Calculations on Sc5Tc (C2/m, monoclinic) with r2SCAN yield a unit-cell volume (Z = 2) of 271.2 Å³.

With r2SCAN, we obtain for MgCd6SeTe6 (R3m) a unit cell volume (hexagonal axes) of 1427 Å³ and a number of atoms in the cell of 42.

Calculations on Ta8Ru3Cu5 (P4mm) with PBEsol yield a volume of the unit cell of 240.7 Å³, a number of formula units Z of 1 and a volume per atom of 15.05 Å³.

Calculations on CaTi2O5 (P-1) with r2SCAN yield a cell volume of 198.1 Å³, a number of atoms in the cell of 16 and a volume per atom of 12.38 Å³.

Calculations on Hf2Ti2Si3Ge (Pm, monoclinic) with PBEsol yield a cell volume (8 atoms) of 127.5 Å³ and a volume per atom of 15.94 Å³.

Calculations on 6H-ZnSe with PBEsol yield a unit cell volume of 267.8 Å³ and a number of atoms in the cell of 12.

With r2SCAN, we obtain for Ni3Zn2Ge (Cmmm, orthorhombic) a conventional cell volume of 141.6 Å³, a number of atoms in the cell of 12 and a volume per atom of 11.80 Å³.

Calculations on rutile RuO2 with PET-OMat-S (machine-learned potential) yield a unit cell volume (6 atoms) of 63.69 Å³ and a volume per atom of 10.62 Å³.

With r2SCAN, we obtain for LaRhSi (I41md, tetragonal) a unit cell volume (Z = 4) of 261.2 Å³.

Calculations on GaAlBN3 (Cm) with MACE-MPA-0+D3(BJ) (machine-learned potential) yield a cell volume of 220.9 Å³, a number of atoms in the cell of 24 and a volume per atom of 9.202 Å³.

Calculations on NaCuO (P4/mmm, tetragonal) with PBE yield a unit-cell volume of 44.18 Å³ and a number of formula units Z of 1.

With MACE-MPA-0 (machine-learned potential), we obtain for RbO4I (F-43m, cubic) a conventional cell volume (24 atoms) of 597.0 Å³.

Calculations on Pb2YTaO6 (Fm-3m) with r2SCAN yield a cell volume (Z = 4) of 586.0 Å³ and a volume per atom of 14.65 Å³.

Calculations on MgLaAlO4 (I4mm, tetragonal) with MACE-MPA-0 (machine-learned potential) yield a cell volume V of 175.8 Å³ and a number of atoms in the cell of 14.

With r2SCAN0, we obtain for In3AlAs3Sb (Pmm2, orthorhombic) a volume of the conventional unit cell of 223.6 Å³ and a number of formula units Z of 1.

With SCAN, we obtain for MgO (Fm-3m) a cell volume V (8 atoms) of 73.28 Å³.